DFT results

When thulium sesquitelluride (Fddd, no. 70) is calculated with r²SCAN (remark: 4f moments left out), the magnetic moment is 0.00 μB/formula unit.
When Pd2OF2 (I41/amd, no. 141) is calculated with r²SCAN, the magnetic moment is 0.00 μB/formula unit.
We ran r²SCAN on La2AlSi2 (Immm, no. 71) and found that its magnetic moment is 0.00 μB/formula unit.
We ran r²SCAN+U on AgNiF4 (P2/m) and found that its magnetic moment is 1.00 μB/formula unit.
We ran PBE+U on RbK2Ni2F7 (I4/mmm, no. 139) and found that its magnetic moment is 0.00 μB/formula unit.
We ran rev-vdW-DF2 on Co3Ni2Pd (P-3m1, no. 164) (remark: another spin order may be lower) and found that its magnetic moment is 6.46 μB/formula unit.
We ran r²SCAN+U on Cu2(PO4)F (C2/c, no. 15) and found that its magnetic moment is 0.00 μB/formula unit.
We ran r²SCAN on AgZn2AlSe4 (I-42m, no. 121) and found that its magnetic moment is 0.00 μB/formula unit.
When SiB2S3 (Im-3) is calculated with HSE, the magnetic moment is 0.00 μB/formula unit.
When HoFe3Cu2 (P6/mmm, no. 191) is calculated with PBEsol+SOC (remark: another spin order may be lower), the magnetic moment is 9.38 μB/formula unit.
When CdTi8Sn15O32 (Cm, no. 8) is calculated with r²SCANh, the magnetic moment is 0.00 μB/formula unit.
When CaZn2As2 (P-3m1, no. 164) is calculated with r²SCAN+rVV10, the magnetic moment is 0.00 μB/formula unit.